{"formula": "Ag₃Pd₄Te", "sg": "I4/mmm", "xc": "r2SCAN", "resistivity × MFP, worst axis [×10⁻¹⁶ Ω m²]": 21.3}
{"formula": "Y5Al2Se2", "sg": "Cmce", "xc": "r2SCAN", "Y 4d PDOS at E_F (states/eV/Y atom)": 0.93, "Al 3p PDOS at E_F (states/eV/Al atom)": 0.16, "Se 4p PDOS at E_F (states/eV/Se atom)": 0.047}
{"formula": "Al₂CaSiO₆", "sg": "P1", "xc": "r2SCAN", "stiffness matrix element C44 [GPa]": 97.0, "stiffness matrix element C55 [GPa]": 67.7, "stiffness matrix element C66 [GPa]": 90.4, "stiffness matrix element C14 [GPa]": -4.3, "stiffness matrix element C15 [GPa]": 23.3, "stiffness matrix element C16 [GPa]": 5.4}
{"formula": "MoMn₂O₆", "sg": "P-1", "xc": "r2SCAN+U", "maximum local magnetic moment [Bohr magnetons]": 3.27, "magnetic polarization J [T]": 0.00, "ferromagnetic stabilization energy relative to the lowest competing magnetic order [meV per magnetic atom]": -51}
{"formula": "Al₇Zn₂Cu₂Li", "sg": "P4/mmm", "case": "(103) slab", "xc": "r2SCAN", "WF [eV]": 4.08}
{"formula": "PuCoPb₂O₈", "sg": "P2/m", "xc": "r2SCAN", "net magnetic moment μ [Bohr magnetons per atom]": 0.00}
{"formula": "Nb₅Si", "sg": "Cmmm", "xc": "r2SCAN", "a-axis lattice constant [angstrom]": 4.370, "b [angstrom]": 13.58, "lattice constant c [angstrom]": 3.480, "mass density [g cm⁻³]": 7.923, "avg. NN distance r_NN [angstrom]": 2.781, "mean nearest-neighbour (NN) distance of niobium for a coordination number of 14 [angstrom]": 3.017}
{"formula": "ZnAg₂SiSe₄", "sg": "I-4", "case": "at 300 kelvin", "xc": "r2SCAN", "phonon frequency below which 50% of the heat is carried for a grain size of 100 nm [cm-1]": 34, "phonon frequency below which 90% of the heat is carried for a grain size of 100 nm [cm-1]": 120}
{"formula": "InBr3", "sg": "R-3", "case": "interstitial Cu", "xc": "r2SCAN+rVV10 with HSE06 band edges", "remark": "further charges may be stable", "zero-phonon line for electron capture in charge state +2 [eV]": 2.90, "relaxation energy for electron capture in charge state +2 [eV]": 0.60, "avg. phonon energy (e⁻ capture at q = +2) [meV]": 16, "Huang–Rhys factor S (lower bound, electron capture, q = +2)": 37.9, "luminescence peak if a centre of charge +2 captures an electron radiatively [eV]": 2.30}
{"formula": "RhInBa₃O₆", "sg": "R-3c", "case": "at 300 kelvin", "xc": "r2SCAN", "single-grain lattice thermal conductivity κ_l (a axis, 100 nm grain) [W/m·K]": 3.0, "κ_L along b in a single 100 nm grain [W/m·K]": 3.0, "κ_L ∥ c (within one 100 nm grain) [W/m·K]": 6.1}
{"formula": "IrMgF₆", "sg": "R-3", "xc": "r2SCAN", "nearest-neighbour Ir–F distance [angstrom]": 1.94, "nearest-neighbour Mg–F distance [angstrom]": 1.98}
{"formula": "GaZnCa₂", "sg": "Amm2", "xc": "r2SCAN", "volume-normalised absorption cross-section of a small spherical particle in water over 400–700 nm [μm²/μm³]": 33, "volume-normalised absorption cross-section of a small spherical particle in water over 700–1350 nm [μm²/μm³]": 4.7}
{"formula": "Si2N2O", "sg": "Cmc21", "case": "-1.6% biaxial strain in the (100) plane", "xc": "r2SCAN", "remark": "without LO-TO splitting", "maximum zone-center phonon frequency (no LO-TO splitting) [cm-1]": 1076}
{"formula": "Ti3GeO8", "sg": "C222", "case": "self-trapped electron", "xc": "r2SCAN", "remark": "no self-trapped carrier was found", "self-trapping energy [eV]": 0.00}
{"formula": "AgSr₂F₆", "sg": "P-1", "xc": "r2SCAN", "V_zz at the Ag nucleus [×10²¹ V/m²]": -15.6, "electric field gradient asymmetry η at the silver nucleus": 0.39, "V_zz at the Sr nucleus [×10²¹ V/m²]": 3.33, "electric field gradient asymmetry η at the strontium nucleus": 0.40, "unsigned quadrupole coupling constant (QCC) of Sr [MHz]": 24.5, "Sr NQR frequency ν_NQR (highest line) [MHz]": 4.04}
{"formula": "CsAgO2", "sg": "Pmmm", "xc": "SCAN", "calculated minimum vertical band gap [eV]": 1.314}
{"formula": "CoNbSi", "sg": "Pnma", "case": "mobile holes (h⁺)", "xc": "r2SCAN + SOC", "remark": "The undoped crystal's own electrons and holes change the coefficient by 10 μV/K or more up to 10²¹ per cm³ at 300 K, up to 10²¹ at 600 K and up to 10²¹ at 900 K, and the second set's often at heavier doping and lower temperature too. Those values, of which some even have their sign reversed, hang on the overlap, and on giving electrons and holes the same relaxation time", "300 K Seebeck coefficient when doped to 1e+18 carriers per cubic centimeter [μV/K]": 9, "300 K Seebeck coefficient when doped to 1e+19 carriers per cubic centimeter [μV/K]": 9, "300 K Seebeck coefficient when doped to 1e+20 carriers per cubic centimeter [μV/K]": 9, "300 K Seebeck coefficient when doped to 1e+21 carriers per cubic centimeter [μV/K]": 6}
{"formula": "orthorhombic holmium orthochromite", "case": "at 300 kelvin", "xc": "r2SCAN+U", "lattice heat conductivity [W/m·K]": 9.3, "isotopically pure lattice thermal conductivity [W/m·K]": 9.3, "polycrystalline lattice thermal conductivity (100 nm grain size) [W/m·K]": 5.0, "lattice contribution to the thermal diffusivity [mm²/s]": 3.2, "C_V per unit volume [MJ/(m³ K)]": 2.91, "heat-capacity-weighted anharmonic phonon linewidth as a percentage of frequency": 1.4}
{"formula": "InCuGeSe₄", "sg": "I-4", "case": "(100) slab, outermost layer half a layer of Se, subsurface half a layer of Se and CuInGe", "xc": "r2SCAN+rVV10", "offset of occupied surface levels above the VB edge [eV]": 0.24, "isotropic surface stress f (tensile positive) [N/m]": -0.1}
{"formula": "NaCu3F7", "sg": "C2/c", "xc": "r2SCAN", "averaged Na self-IFC [N/m]": 38, "averaged Cu self-IFC [N/m]": 253, "averaged F self-IFC [N/m]": 120}
{"formula": "GaBiTeO₆", "sg": "P312", "xc": "r2SCAN", "E_form [eV per atom]": -1.49}
{"formula": "AgC₅O₃NH₄S", "sg": "C2", "xc": "r2SCAN+rVV10", "calculated smallest direct gap [eV]": 2.56}
{"formula": "CrLaOS₂", "sg": "Pnma", "xc": "r2SCAN", "La-projected mean phonon frequency [cm-1]": 126, "Cr-projected mean phonon frequency [cm-1]": 243, "O-projected mean phonon frequency [cm-1]": 409, "S-projected mean phonon frequency [cm-1]": 243}
{"formula": "V₂TiBi₆O₁₆", "sg": "C2", "xc": "r2SCAN", "stiffness matrix element C11 [GPa]": 84.0, "stiffness matrix element C12 [GPa]": 24.5, "stiffness matrix element C13 [GPa]": 47.1, "stiffness matrix element C22 [GPa]": 133, "stiffness matrix element C23 [GPa]": 28.8, "stiffness matrix element C33 [GPa]": 135}